DFT results

1. Zr2Hf5N2 (C2/m): r2SCAN density of states at the Fermi level 0.86 per eV per atom
2. MoLi4O5 (P-1): r2SCAN electron effective mass 3.60 m₀